Calculated properties

[HSE06] NaCrSe2 (R-3m): theoretical E_g (direct) = 2.06 eV